| Compound | Space group | Method | Result |
|---|---|---|---|
| Au3 Ce1 Li2 | P4/mmm | SevenNet-l3i5 (machine-learned potential) | cell volume 111.3 Å³; number of atoms in the cell 6; volume per atom 18.54 Å³ |
| Ge1 Pb2 S1 Se2 | Imm2 | vdW-DF | cell volume 351.8 Å³; number of atoms in the cell 12; volume per atom 29.32 Å³ |
| Ge1 Sn1 | Fmmm | GGA-PBE | cell volume 385.5 Å³; number of formula units Z 8 |
| ordered MoS0.5Se1.5 | Cm | PBE+D3(BJ) | cell volume 228.7 Å³; number of atoms in the cell 12 |
| Ag2 Cu2 Rh3 | Cmcm | GGA-PBEsol | cell volume 389.3 Å³; number of formula units Z 4 |
| Hf2 O5 Sr2 Te1 | I422 | GGA-PBEsol | cell volume 328.4 Å³; number of atoms in the cell 20 |
| Al1 Ru1 Ti2 | Immm | r²SCAN | cell volume 121.7 Å³; number of atoms in the cell 8; volume per atom 15.21 Å³ |
| ordered Rb0.5K0.5VH3 | P-6m2 | r2SCANh | cell volume (10 atoms) 154.0 Å³ |
| CuGaTeS | Cc | r²SCAN | cell volume 361.8 Å³; number of formula units Z 4 |
| Al1 Sb1 | Pa-3 | GGA-PBE | cell volume (Z = 8) 437.6 Å³; volume per atom 27.35 Å³ |
| Al1 Te1 Zr6 | Cmcm | r²SCAN | cell volume (Z = 4) 702.1 Å³ |
| Sr6In2O | Fm-3m | r²SCAN | cell volume 1209 Å³; number of formula units Z 4 |
| Hf2 Si2 Zr1 | P4/mbm | r²SCAN | cell volume 181.9 Å³; number of atoms in the cell 10; volume per atom 18.19 Å³ |
| Hg1 Se2 Te2 Zn3 | Pmm2 | PET-OMat-S+D3(BJ) (machine-learned potential) | cell volume 215.8 Å³; number of formula units Z 1; volume per atom 26.97 Å³ |
| Na2LiAg3Cl6 | C2/m | r²SCAN | cell volume (Z = 2) 502.6 Å³; volume per atom 20.94 Å³ |
| F4 Ga1 Rb1 | Cmcm | r2SCAN+rVV10 | cell volume 373.0 Å³; number of formula units Z 4 |
| chalcopyrite AgAlS2 | - | SevenNet-l3i5+D3(BJ) (machine-learned potential) | cell volume (Z = 4) 334.4 Å³ |
| In1 Li1 O2 | I41/amd | GGA-PBEsol | cell volume (16 atoms) 174.5 Å³ |
| ordered PbGe0.5Sn0.5 | P-4m2 | GGA-PBEsol | cell volume 139.1 Å³; number of atoms in the cell 4 |
| H3 Rb1 Zn1 | Pm-3m | PET-MAD-S 1.6 (machine-learned potential) | cell volume 60.38 Å³; number of formula units Z 1 |
| Ac1 Cd1 O1 P1 | P4/nmm | r²SCAN | cell volume 170.2 Å³; number of atoms in the cell 8; volume per atom 21.28 Å³ |
| Rh2 Sn1 V1 | I4/mmm | r²SCAN | cell volume (Z = 2) 121.8 Å³ |
| Mo5 Ta1 | P2/m | HSE03 | cell volume (6 atoms) 94.77 Å³; volume per atom 15.79 Å³ |
| RuGaCl6 | R-3 | GGA-PBEsol | cell volume (hexagonal axes, Z = 3) 483.8 Å³ |
| At1 Ba2 Bi1 | R-3m | r²SCAN | cell volume (hexagonal axes) 587.4 Å³; number of formula units Z 3 |
| Pd1 Sn1 | Pnma | r²SCAN | cell volume 156.2 Å³; number of atoms in the cell 8 |
| Ag1 Mo1 Rh1 | Imm2 | r²SCAN | cell volume (6 atoms) 91.03 Å³; volume per atom 15.17 Å³ |
| RbV3TaO9 | Pmn21 | PBE+U | cell volume 372.1 Å³; number of formula units Z 2 |
| Ru1 Si2 | Fm-3m | CHGNet 0.3.0 (machine-learned potential) | cell volume (12 atoms) 189.0 Å³ |
| Al4 As1 P1 Sb2 | P3m1 | GGA-PBEsol | cell volume 202.6 Å³; number of formula units Z 1 |
| Mo5 Ta1 Ti1 | Fmm2 | GGA-PBEsol | cell volume (28 atoms) 437.8 Å³; volume per atom 15.64 Å³ |
| Cl6 Pt1 S2 | P-1 | r2SCAN+D4 | cell volume 227.7 Å³; number of atoms in the cell 9 |